Computed values

| crystal | space group | theory | average plasma frequency [eV] |
|---|---|---|---|
| Cd5Bi2 | R-3m | r2SCAN+D4, from the Fermi surface | 6.70 |